First-principles data

MgSnSb2 in I-42d
functional: DFT (r2SCAN)
lowest Γ-point phonon frequency excluding acoustic modes (imaginary reported as negative): 45.86 cm-1

hexagonal Ti4GaB2S in P-6m2
functional: MACE-MPA-0 (machine-learned potential)
lowest Γ-point phonon frequency excluding acoustic modes (imaginary reported as negative): 93.95 cm-1

rhombohedral MgCd4S5 in R3m, -2.4% (11-20) biaxial strain
functional: DFT (r2SCAN)
lowest Γ-point phonon frequency excluding acoustic modes (imaginary reported as negative): 28.53 cm-1

orthorhombic Al5PAs2Sb2 in Imm2
functional: DFT (r2SCAN)
lowest Γ-point phonon frequency excluding acoustic modes (imaginary reported as negative): 60.13 cm-1

orthorhombic TiGaSi in Cmcm, -1.2% (001) biaxial strain
functional: DFT (r2SCAN)
lowest Γ-point phonon frequency excluding acoustic modes (imaginary reported as negative): 111.6 cm-1

NbIr in P4/mmm, +0.8% biaxial strain in the (110) plane
functional: hybrid DFT (HSE06)
lowest Γ-point phonon frequency excluding acoustic modes (imaginary reported as negative): 145.5 cm-1

rhombohedral TlBiF4 in R-3m
functional: SevenNet-l3i5 (machine-learned potential)
lowest Γ-point phonon frequency excluding acoustic modes (imaginary reported as negative): -76.64 cm-1

tetragonal SrAg2S2 in I4/mmm
functional: DFT (PBEsol)
lowest Γ-point phonon frequency excluding acoustic modes (imaginary reported as negative): 33.60 cm-1

NbIrCo2 in P4/mmm, +0.8% biaxial strain in the (110) plane
functional: DFT (r2SCAN)
lowest Γ-point phonon frequency excluding acoustic modes (imaginary reported as negative): 146.5 cm-1
electron-phonon mass enhancement parameter λ: 0.216
electron MFP at 300 K: 12.45 nm

tetragonal SbSO in I4/mmm, uniaxial [110] strain of -1%
functional: DFT (r2SCAN)
lowest Γ-point phonon frequency excluding acoustic modes (imaginary reported as negative): -103.4 cm-1

monoclinic Ba2Sb2Se5 in P21/c
functional: DFT (r2SCAN)
lowest Γ-point phonon frequency excluding acoustic modes (imaginary reported as negative): -59.71 cm-1
average high-frequency dielectric constant: 8.002
polarization-averaged long-wavelength refractive index: 2.829

cubic PtCu2Al in F-43m
functional: DFT (PBEsol)
lowest Γ-point phonon frequency excluding acoustic modes (imaginary reported as negative): 130.6 cm-1